Simulation summary

Calculations on Pd$_3$Rh/Rh/Pt(111) (ε = +1.5%) with RPBE yield a d-band center ε$_d$ of -1.99 eV.

With VASP (RPBE), we obtain for −1.5% strained Pt/Pd(111) a d-band center ε$_d$ of -1.97 eV, a minimum energy change for swapping with a second-layer atom of 0.04 eV, a deviation of OH above the scaling line of 0.31 eV, a η(ORR) of 0.526 V and a HER overpotential η$_{HER}$ of 0.20 V.

Calculations on Au$_3$Ni/Os(0001) (ε = +0.5%, T = 400 °C) with our DFT code (PBE) yield a d-band center ε$_d$ of -3.82 eV, a minimum energy change for swapping with a second-layer atom of 1.25 eV, an adsorption energy of CO of -1.18 eV, a CO–metal stretching vibration frequency in the atop geometry of 462 1/cm and a wavenumber of the C–O stretching vibration of CO adsorbed atop of 2036 1/cm.